| formula | symmetry | method | result |
|---|---|---|---|
| SnGeSi₆O₁₆ | C2 | DFT (r2SCAN) | conventional cell volume 715.9 Å³; number of atoms in the cell 48 |
| Ti6MoFe | I4/mmm | EAM (force field) | unit cell volume (Z = 2) 263.3 Å³ |
| FeCo3Ni | Cm | EAM (force field) | volume of the unit cell (Z = 2) 111.6 Å³; volume per atom 11.16 Å³ |
| Nb₃V₃Pt₂ | R32 | DFT (r2SCAN) | cell volume V (hexagonal axes) 376.1 Å³; number of atoms in the cell 24 |
| In₇Sb | Fm3̄m | DFT (r2SCAN) | cell volume V 856.3 Å³; number of atoms in the cell 32; volume per atom 26.76 Å³ |
| trechmannite (AgAsS₂) | - | r2SCAN+rVV10 | unit-cell volume (hexagonal axes, 72 atoms) 1529 Å³ |
| L10 MnPd | - | DFT-PBE | volume of the conventional unit cell (Z = 1) 29.54 Å³ |
| rock-salt LiCl | Fm-3m | PBE+D3(BJ) | unit cell volume (Z = 4) 129.3 Å³ |
| tungsten disulfide (WS₂) | R3̄m | rev-vdW-DF2 | volume of the conventional unit cell (hexagonal axes) 159.3 Å³; number of formula units Z 3; volume per atom 17.69 Å³ |
| matlockite-type SrFBr | - | PET-OMAD-S (machine-learned potential) | unit-cell volume (6 atoms) 127.4 Å³ |
| PbGa2Te4 | I422 | r2SCAN+rVV10 | unit cell volume (Z = 2) 442.3 Å³ |
| AgInSiSe4 | I-4 | hybrid DFT (HSE06) | unit-cell volume (Z = 2) 367.6 Å³ |
| Ba₂MnP₂ | Ibam | r2SCAN+rVV10 | cell volume V 566.0 Å³; number of atoms in the cell 20; volume per atom 28.30 Å³ |
| Sn3GeTe4 | Cm | r2SCAN+rVV10 | unit cell volume 986.9 Å³; number of formula units Z 4 |
| RbCr₃O₈ | P3̄ | DFT (r2SCAN) | volume of the unit cell (Z = 1) 181.2 Å³ |
| titanium dioxide (TiO₂) | P4₂/nmc | DFT-PBEsol | conventional cell volume (6 atoms) 57.99 Å³ |